compound & symmetry & case & method & remark & result & measured \\
\hline
Fe$_3$BO$_3$F$_3$ & P6$_3$/m & at T = 600 K & r2SCAN+U & - & lattice heat conductivity 2.5 W/(m K); monoisotopic lattice thermal conductivity 2.6 W/(m K); lattice thermal conductivity at a crystallite size of 100 nm 2.2 W/(m K); thermal diffusivity α (lattice only) 0.76 mm²/s; constant-volume heat capacity 3.30 MJ/(m³ K); mode-heat-capacity-weighted average anharmonic linewidth as a percentage of frequency 5.6 & - \\
Yb2CuGe4O12 & P-1 & at 600 K & r2SCAN & - & lattice thermal conductivity κ$_L$ in the a direction 2.1 W/(m K); κ$_L$ along b 2.3 W/(m K); phonon thermal conductivity parallel to c 2.1 W/(m K) & - \\
InSiO$_3$ & P$\bar{3}$1m & at T = 600 K & r2SCAN & - & lattice heat conductivity 11 W/(m K); monoisotopic lattice thermal conductivity 11 W/(m K); lattice thermal conductivity at a crystallite size of 100 nm 5.6 W/(m K); thermal diffusivity α (lattice only) 4.0 mm²/s; constant-volume heat capacity 2.75 MJ/(m³ K); mode-heat-capacity-weighted average anharmonic linewidth as a percentage of frequency 2.2 & - \\
zinc monoxide & R3m & at T = 300 K & r2SCAN & - & lattice thermal conductivity κ$_L$ in the a direction 41 W/(m K); κ$_L$ along b 41 W/(m K); phonon thermal conductivity parallel to c 41 W/(m K) & ZnO (P63mc): thermal conductivity = 54 W/(m K) (single crystal, along c, 300 K); ZnO (wurtzite, P63mc): thermal conductivity = 60 W/(m K) (in the basal plane) \\
In$_4$MnCuS$_8$ & R3m & at T = 300 K & r2SCAN & metallic, and in good metals electrons carry most of the heat; the lattice part leaves out scattering by electrons, so may be too high & lattice heat conductivity 3.4 W/(m K); monoisotopic lattice thermal conductivity 3.4 W/(m K); lattice thermal conductivity at a crystallite size of 100 nm 2.0 W/(m K); thermal diffusivity α (lattice only) 1.9 mm²/s; constant-volume heat capacity 1.79 MJ/(m³ K); mode-heat-capacity-weighted average anharmonic linewidth as a percentage of frequency 3.0 & - \\
Ru$_4$FeSr$_{10}$O$_{20}$ & I4/m & at T = 300 K & r2SCAN+U & - & lattice heat conductivity 3.3 W/(m K); monoisotopic lattice thermal conductivity 3.3 W/(m K); lattice thermal conductivity at a crystallite size of 100 nm 2.6 W/(m K); thermal diffusivity α (lattice only) 1.3 mm²/s; constant-volume heat capacity 2.52 MJ/(m³ K); mode-heat-capacity-weighted average anharmonic linewidth as a percentage of frequency 3.7 & - \\
YTlSe$_2$ & R$\bar{3}$m & at T = 300 K & r2SCAN+rVV10 & - & lattice thermal conductivity κ$_L$ in the a direction 1.9 W/(m K); κ$_L$ along b 1.9 W/(m K); phonon thermal conductivity parallel to c 1.4 W/(m K) & - \\
ordered ZnSn$_{0.5}$Si$_{0.5}$As$_2$ & I$\bar{4}$ & at T = 300 K & r2SCAN & - & lattice heat conductivity 15 W/(m K); monoisotopic lattice thermal conductivity 15 W/(m K); lattice thermal conductivity at a crystallite size of 100 nm 5.9 W/(m K); thermal diffusivity α (lattice only) 9.1 mm²/s; constant-volume heat capacity 1.64 MJ/(m³ K); mode-heat-capacity-weighted average anharmonic linewidth as a percentage of frequency 0.63 & - \\
Ta$_3$S$_2$ & Aem2 & at T = 600 K & r2SCAN & metallic, and in good metals electrons carry most of the heat; the lattice part leaves out scattering by electrons, so may be too high & lattice heat conductivity 6.2 W/(m K); monoisotopic lattice thermal conductivity 6.2 W/(m K); lattice thermal conductivity at a crystallite size of 100 nm 3.9 W/(m K); thermal diffusivity α (lattice only) 2.8 mm²/s; constant-volume heat capacity 2.20 MJ/(m³ K); mode-heat-capacity-weighted average anharmonic linewidth as a percentage of frequency 0.75 & - \\
Zn2GeAs4 & Pnma & at 600 K & r2SCAN & - & lattice thermal conductivity κ$_L$ in the a direction 2.0 W/(m K); κ$_L$ along b 2.7 W/(m K); phonon thermal conductivity parallel to c 2.4 W/(m K) & - \\
manganese(II) selenate & Cmcm & at T = 300 K & r2SCAN+U & - & lattice heat conductivity 4.5 W/(m K); monoisotopic lattice thermal conductivity 4.5 W/(m K); lattice thermal conductivity at a crystallite size of 100 nm 3.4 W/(m K); thermal diffusivity α (lattice only) 1.9 mm²/s; constant-volume heat capacity 2.34 MJ/(m³ K); mode-heat-capacity-weighted average anharmonic linewidth as a percentage of frequency 2.6 & - \\
PrRbS$_2$ & R$\bar{3}$m & at T = 600 K & r2SCAN+rVV10 & - & lattice thermal conductivity κ$_L$ in the a direction 2.0 W/(m K); κ$_L$ along b 2.0 W/(m K); phonon thermal conductivity parallel to c 1.2 W/(m K) & - \\
ZnFeP$_2$O$_8$ & P2$_1$/m & at T = 300 K & r2SCAN+U & metallic, and in good metals electrons carry most of the heat; the lattice part leaves out scattering by electrons, so may be too high & lattice heat conductivity 3.0 W/(m K); monoisotopic lattice thermal conductivity 3.0 W/(m K); lattice thermal conductivity at a crystallite size of 100 nm 2.2 W/(m K); thermal diffusivity α (lattice only) 1.2 mm²/s; constant-volume heat capacity 2.48 MJ/(m³ K); mode-heat-capacity-weighted average anharmonic linewidth as a percentage of frequency 2.8 & - \\
PtFeHf$_2$Sb$_2$ & I$\bar{4}$2d & at T = 600 K & r2SCAN & - & lattice thermal conductivity κ$_L$ in the a direction 4.9 W/(m K); κ$_L$ along b 4.9 W/(m K); phonon thermal conductivity parallel to c 4.5 W/(m K) & - \\
TaSe3 & P21/m & at 300 K & r2SCAN+rVV10 & metallic, and in good metals electrons carry most of the heat; the lattice part leaves out scattering by electrons, so may be too high & lattice thermal conductivity κ$_L$ in the a direction 1.1 W/(m K); κ$_L$ along b 8.5 W/(m K); phonon thermal conductivity parallel to c 2.0 W/(m K) & - \\
Lu$_2$O$_4$ & C2/m & at T = 600 K & r2SCAN & - & lattice thermal conductivity κ$_L$ in the a direction 9.9 W/(m K); κ$_L$ along b 9.6 W/(m K); phonon thermal conductivity parallel to c 8.1 W/(m K) & - \\
CoSrAs$_2$O$_7$ & P2$_1$/c & at T = 300 K & r2SCAN+U & - & lattice heat conductivity 2.4 W/(m K); monoisotopic lattice thermal conductivity 2.4 W/(m K); lattice thermal conductivity at a crystallite size of 100 nm 1.9 W/(m K); thermal diffusivity α (lattice only) 1.1 mm²/s; constant-volume heat capacity 2.23 MJ/(m³ K); mode-heat-capacity-weighted average anharmonic linewidth as a percentage of frequency 2.2 & - \\
2H-AgFeO2 & P63/mmc & at 300 K & r2SCAN+U & - & lattice thermal conductivity κ$_L$ in the a direction 18 W/(m K); κ$_L$ along b 18 W/(m K); phonon thermal conductivity parallel to c 27 W/(m K) & - \\
Ga$_2$O$_5$P & P$\bar{1}$ & at T = 300 K & r2SCAN & - & lattice thermal conductivity κ$_L$ in the a direction 3.1 W/(m K); κ$_L$ along b 2.3 W/(m K); phonon thermal conductivity parallel to c 2.8 W/(m K) & - \\
GdNaSe$_2$ & R$\bar{3}$m & at T = 600 K & r2SCAN+rVV10 & - & lattice heat conductivity 1.8 W/(m K); monoisotopic lattice thermal conductivity 1.8 W/(m K); lattice thermal conductivity at a crystallite size of 100 nm 1.6 W/(m K); thermal diffusivity α (lattice only) 1.1 mm²/s; constant-volume heat capacity 1.60 MJ/(m³ K); mode-heat-capacity-weighted average anharmonic linewidth as a percentage of frequency 4.8 & - \\
VMg$_6$CaO$_8$ & P4/mmm & at T = 300 K & r2SCAN+U & - & lattice heat conductivity 19 W/(m K); monoisotopic lattice thermal conductivity 19 W/(m K); lattice thermal conductivity at a crystallite size of 100 nm 10 W/(m K); thermal diffusivity α (lattice only) 6.0 mm²/s; constant-volume heat capacity 3.17 MJ/(m³ K); mode-heat-capacity-weighted average anharmonic linewidth as a percentage of frequency 1.5 & - \\
InAlO3 & P63/mmc & at 600 K & r2SCAN & - & lattice heat conductivity 13 W/(m K); monoisotopic lattice thermal conductivity 13 W/(m K); lattice thermal conductivity at a crystallite size of 100 nm 8.5 W/(m K); thermal diffusivity α (lattice only) 3.6 mm²/s; constant-volume heat capacity 3.48 MJ/(m³ K); mode-heat-capacity-weighted average anharmonic linewidth as a percentage of frequency 2.4 & - \\
caesium nickel bromide & P6$_3$/mmc & at T = 300 K & r2SCAN+U+rVV10 & - & lattice thermal conductivity κ$_L$ in the a direction 0.59 W/(m K); κ$_L$ along b 0.59 W/(m K); phonon thermal conductivity parallel to c 2.2 W/(m K) & - \\
Fe$_2$Sr$_3$O$_5$ & Immm & at T = 300 K & r2SCAN+U & - & lattice thermal conductivity κ$_L$ in the a direction 4.5 W/(m K); κ$_L$ along b 6.8 W/(m K); phonon thermal conductivity parallel to c 5.2 W/(m K) & - \\